At the Boltzmann equation in r2SCAN+U level, Ba3Mn2O8 (R-3m) shows a κC/(κP + κC) at T = 300 K (r2SCAN+U phonon BTE) of 32.00 % and a r2SCAN+U BTE mode-averaged phonon linewidth normalized by frequency at 300 K of 7.20 %.